Computed values

Q: What does MACE-MPA-0 (machine-learned potential) give for Au4Si in P4/nmm?
A: The unit cell volume is 183.1 Å³ and the number of formula units Z is 2.

Q: What does SevenNet-0 (machine-learned potential) give for CsSbO₂ in C2/c, No. 15?
A: The unit cell volume is 402.6 Å³ and the number of atoms in the cell is 16.

Task: estimate the r2SCAN+D3(BJ) result for SiP in P6₃mc, No. 186.
Answer: unit cell volume (4 atoms) 70.67 Å³

Task: estimate the r2SCAN+D3(BJ) result for ZrTi₄Se₁₀ in P3̄m1, No. 164.
Answer: unit cell volume 337.7 Å³ and number of formula units Z 1

Task: estimate the PBEsol result for Ga3Al2P4Sb in Imm2.
Answer: unit cell volume (20 atoms) 435.7 Å³

Q: What does HSE06 give for Pb₅HgSe₃Te₃ in P3m1, No. 156?
A: The unit cell volume is 368.8 Å³, the number of formula units Z is 1 and the volume per atom is 30.73 Å³.

Q: What does MACE-MPA-0 (machine-learned potential) give for ScGaN₂ in R3̄m, No. 166?
A: The unit cell volume (hexagonal axes, 24 atoms) is 254.1 Å³.

Task: estimate the PET-OMAD-S (machine-learned potential) result for Ga₄AsSb₃ in Amm2, No. 38.
Answer: unit cell volume 432.0 Å³, number of atoms in the cell 16 and volume per atom 27.00 Å³

Q: What does r²SCAN give for Ca2CdIn in Fm-3m?
A: The unit cell volume (Z = 4) is 448.3 Å³.

Task: estimate the SOGGA result for Na₂CdTe₂ in P3m1, No. 156.
Answer: unit cell volume (Z = 1) 146.9 Å³

Q: What does PBEsol give for ScLuF₆ in P2/m, No. 10?
A: The unit cell volume (Z = 1) is 102.6 Å³.

Q: What does PET-OMat-S (machine-learned potential) give for BaHgIn in C2/m, No. 12?
A: The unit cell volume is 396.7 Å³ and the number of formula units Z is 4.

Q: What does PBEsol+U give for SrZr3O6 in P4/mmm?
A: The unit cell volume (10 atoms) is 137.2 Å³.

Task: estimate the r2SCAN+rVV10 result for RbNaPbSe₂ in C2/m, No. 12.
Answer: unit cell volume 716.0 Å³, number of atoms in the cell 20 and volume per atom 35.80 Å³

Q: What does r2SCAN+rVV10 give for Na₃Cu₂SiP₃ in Pmmn, No. 59?
A: The unit cell volume is 310.7 Å³ and the number of atoms in the cell is 18.

Q: What does r²SCAN give for Na₃Li₂Co₃N₃ in P6̄2m, No. 189?
A: The unit cell volume is 156.9 Å³ and the number of atoms in the cell is 11.

Q: What does PET-OMat-S (machine-learned potential) give for WNb₆ in Fmmm, No. 69?
A: The unit cell volume is 502.6 Å³ and the number of formula units Z is 4.

Task: estimate the PBE result for B3 BeS.
Answer: unit cell volume 116.0 Å³ and number of atoms in the cell 8

Q: What does r2SCAN+rVV10 give for Sc₃Zr₇Pt₇Au₃Pb₇Sn₃ in R3m, No. 160?
A: The unit cell volume (hexagonal axes) is 2004 Å³, the number of formula units Z is 3 and the volume per atom is 22.27 Å³.

Q: What does rVV10 give for C₃H₁₂InN in R3m, No. 160 (remark: doubtful)?
A: The unit cell volume (hexagonal axes) is 527.8 Å³ and the number of formula units Z is 3.

Q: What does r2SCAN+rVV10 give for RbTlBr₃ in C2/m, No. 12?
A: The unit cell volume (Z = 4) is 757.0 Å³.

Task: estimate the PBEsol result for SrCaNCl in R3̄m, No. 166.
Answer: unit cell volume (hexagonal axes) 488.1 Å³ and number of formula units Z 6

Q: What does r²SCAN give for ScO₂ in C2/m, No. 12?
A: The unit cell volume (12 atoms) is 126.5 Å³ and the volume per atom is 10.54 Å³.

Task: estimate the PBE result for CdZn₃Se₄ in P3m1, No. 156.
Answer: unit cell volume (8 atoms) 200.2 Å³

Task: estimate the r²SCAN result for In₃Al₂GaP₆ in C2/m, No. 12.
Answer: unit cell volume 444.3 Å³, number of atoms in the cell 24 and volume per atom 18.51 Å³

Q: What does PBEsol give for TaNbMo₁₀ in C2/m, No. 12?
A: The unit cell volume is 375.7 Å³ and the number of formula units Z is 2.

Q: What does r²SCAN give for Tl₂GeClBr₅ in I4mm, No. 107?
A: The unit cell volume is 539.3 Å³ and the number of formula units Z is 2.

Q: What does HSE06 give for Cs₃Au₂Br in Immm, No. 71?
A: The unit cell volume is 612.8 Å³, the number of formula units Z is 2 and the volume per atom is 51.06 Å³.

Q: What does r²SCAN give for Mo₇Al in Cmmm, No. 65?
A: The unit cell volume is 247.4 Å³ and the number of formula units Z is 2.

Q: What does PBEsol give for PdRuF₆ in R3̄, No. 148?
A: The unit cell volume (hexagonal axes) is 304.5 Å³ and the number of atoms in the cell is 24.

Q: What does SevenNet-l3i5 (machine-learned potential) give for Co3InN in Pm-3m?
A: The unit cell volume is 57.23 Å³ and the number of atoms in the cell is 5.

Q: What does r²SCAN give for Y5Mg5Fe4Al12Si6 in P4/mmm?
A: The unit cell volume (Z = 1) is 561.9 Å³ and the volume per atom is 17.56 Å³.